Task: estimate the r²SCAN+U ΔSCF, scaled to measurement result for CaGd2MgAlSi3O11N (space group F222) (site: Gd5).
Answer: estimated energy of Ce³⁺'s lowest 4f-5d absorption 1.90 eV

Q: What does r2SCAN give for LaV3O9 (space group C222_1)?
A: The elastic constant (C44) is 8.1 GPa, the elastic constant (C55) is 13.1 GPa and the elastic constant (C66) is 23.4 GPa.

Task: estimate the HSE06 result for the Nb-Cl pair (Nb_Zr–Cl_O) in monoclinic zirconium(IV) oxide (space group P2_1/c).
Answer: net spin moment (charge +4) 0 μB, net spin moment (charge +2) 0 μB, net spin moment (charge +1) 1 μB, net spin moment (charge 0) 2 μB, net spin moment (charge -1) 1 μB and net spin moment (charge -2) 0 μB

Q: What does r2SCAN give for a neutral B vacancy (V_B) in chalcopyrite CuBS2 (boron-rich environment)?
A: The unrelaxed formation energy is 2.67 eV.

Task: estimate the r²SCAN+rVV10 result for AlGaN2(010) [wurtzite (10-10)] on top of AgInO2(01-12).
Answer: work of separation 1.15 J/m², shortest distance across 1.93 Å and interface dipole -0.23 eV

Task: estimate the r2SCAN result for V3Cr2Ni (space group P4/mmm).
Answer: resistivity times mean free path along worst axis 17.4 ×10⁻¹⁶ Ω m² and spin polarisation of current 17 %

Q: What does r2SCAN give for Cu3(P2O7)2 (space group P2_1/c)?
A: The volume is 12.3 Å³ per atom.

Q: What does r2SCAN give for FeCoB2 (space group Pmn2_1)?
A: The electrons per atom (filled shells, Fe 3d) is 6.7, the band centre from the Fermi level (filled shells, Fe 3d) is -2.95 eV, the electrons per atom (filled shells, Co 3d) is 7.8, the band centre from the Fermi level (filled shells, Co 3d) is -2.46 eV, the electrons per atom (filled shells, B 2p) is 2.7 and the band centre from the Fermi level (filled shells, B 2p) is -5.76 eV.

Q: What does r2SCAN give for Ba3SrO4 (space group Pm-3m)?
A: The bulk modulus is 79 GPa.

Task: estimate the r2SCAN result for 193Ir Mössbauer spectroscopy of Rh5Ir6Zn (space group Immm).
Answer: mean isomer shift against Ir metal 0.34 mm/s

Q: What does MACE-MPA-0 (machine-learned potential) give for LaNi2Si (space group R-3m)?
A: The lowest optical phonon at the zone centre (negative if imaginary) is 70.14 cm⁻¹.

Q: What does r2SCAN give for MgMn3Ni4Sb4 (space group P-43m)?
A: The density is 7.27 g/cm³, the energy above competing phases is 10 meV/atom, the cohesive energy is 3.73 eV/atom and the states at Fermi level is 0.37 per eV per atom.

Task: estimate the r²SCAN+rVV10 with HSE06 band edges result for substitutional Ni on the Mg site (Ni_Mg) in Mg4TeSe2S (space group P-4m2) (Wyckoff position 2g (0, 0.5, 0.15)).
Answer: transition level above valence band (+1/0) 0.21 eV, transition level below conduction band (+1/0) 2.65 eV, transition level above valence band (0/-1) 2.06 eV and transition level below conduction band (0/-1) 0.81 eV

Q: What does r2SCAN give for the (110) surface of Ba2CaWO6 (space group I4/m) (ending in O over CaWO2, from the bulk band edges)?
A: The surface ionization energy is 5.86 eV.

Task: estimate the LDA result for CsCl3 (space group R-3m).
Answer: theoretical band gap 2.55 eV

Q: What does r²SCAN+rVV10 give for PbO (plumbous oxide) (space group Aem2)?
A: The energy above hull is 36 meV/atom, the cohesive energy is 4.21 eV/atom, the density is 9.91 g/cm³ and the formation energy with spin-orbit coupling is -1.116 eV/atom.
When PbO (phase not stated) is measured, the cohesive energy is 661.5 kJ/mol, or 3.428 eV per atom (298.15 K, atomisation enthalpy at 298 K) and the density is 9.53 g/cm³. When PbO (α, tetragonal, P4/nmm) is measured, the formation enthalpy is -219 kJ/mol.

Task: estimate the r2SCAN result for the (010) surface of Mg4GeN4 (space group P-1).
Answer: surface energy 1.68 J/m²

Q: What does r2SCAN give for the (101) face of ScMnPd2 (space group P4/mmm)?
A: The surface energy is 1.58 J/m².

Task: estimate the r²SCAN+U result for brannerite-type MnV2O6 (space group C2/m).
Answer: shear modulus 46 GPa and Young's modulus 117 GPa

Task: estimate the r²SCAN+rVV10 result for hexagonal BN(0001) on top of HfS2(0001).
Answer: work of separation 0.323 J/m², shortest distance across 3.27 Å and interface dipole -0.146 eV

Task: estimate the r2SCAN result for PuP2O7 (space group Pa-3).
Answer: energy above hull 12 meV/atom, cohesive energy 5.72 eV/atom, density 4.07 g/cm³ and formation energy with spin-orbit coupling -2.744 eV/atom
In experiments on it, the density is 4.37 g/cm³ (cubic).

Q: What does r²SCAN+rVV10 give for Hf2MoO7 (space group P2_1/m)?
A: The formation energy is -3.03 eV per atom.

Task: estimate the r2SCAN result for Eu2YTaO7 (space group Cmcm).
Answer: magnetisation 0.94 T

Task: estimate the r2SCAN result for MgZnSeS (space group R3m) (at T = 300 K).
Answer: lattice thermal conductivity (a) 18 W/(m K), lattice thermal conductivity (b) 18 W/(m K) and lattice thermal conductivity (c) 14 W/(m K)

Q: What does r2SCAN give for La2Ag3Ga (space group Pmm2)?
A: The width of hyperbolic range is 0.00 eV and the mean interband ε2 from 800 to 2500 nm is 40.

Q: What does HSE06 with spin–orbit coupling give for BaCaMgTe3 (space group Cmcm)?
A: The undoped Seebeck coefficient with scattering by density of states (900 K) is -816 μV/K.

Task: estimate the r²SCAN+rVV10 result for Ge7F16 (space group Cc).
Answer: energy above hull 9 meV/atom, cohesive energy 4.16 eV/atom and density 4.09 g/cm³

Task: estimate the r²SCAN shifted to the HSE06 gap result for Bi2ZnTiO6 (bismuth zinc titanate) (space group Amm2).
Answer: onset of direct absorption at 1 per μm 4.17 eV, theoretical onset above band gap 0.28 eV, onset of direct absorption at 10 per μm 4.76 eV, direct absorption at 589 nm 0.00 per μm and efficiency of an ideal solar cell 0.5 μm thick by direct absorption 0.0 %

Q: What does PET-MAD-S 1.6 (machine-learned potential) give for ScGaF6 (space group Fm-3m)?
A: The volume is 14.8 Å³ per atom.

Task: estimate the r2SCAN result for MgCoB4 (space group Pbam).
Answer: mean interband ε2 from 800 to 2500 nm 13

Task: estimate the r²SCAN+rVV10 result for I4/mmm MoSi2(001) on R3m MoS2(0001).
Answer: shortest distance across 2.62 Å and interface dipole -0.33 eV

Task: estimate the r2SCAN result for YRuGa2 (space group Pnma) (remark: metallic, and in good metals electrons carry most of the heat).
Answer: bulk over shear modulus 3.23, longitudinal sound speed 4.72 km/s, transverse sound speed 2.21 km/s, mean sound speed 2.49 km/s, Debye temperature 280 K and minimum lattice thermal conductivity 0.73 W/(m K)